DFT results

Task: estimate the MACE-MPA-0 (machine-learned potential) result for smithsonite (ZnCO3) [R-3c].
Answer: volume of the conventional unit cell (hexagonal axes, 30 atoms) 296.2 Å³ and volume per atom 9.872 Å³

Q: What does SevenNet-0 (machine-learned potential) give for PtCoNi [P3m1, no. 156]?
A: The cell volume V is 76.70 Å³ and the number of formula units Z is 2.

Q: What does PBEsol give for CaAlTaO5 [C2/c, no. 15]?
A: The cell volume V is 401.6 Å³ and the number of atoms in the cell is 32.

Task: estimate the r2SCAN result for NaAlTe2 [I4/mcm, no. 140].
Answer: volume of the conventional unit cell (Z = 4) 470.9 Å³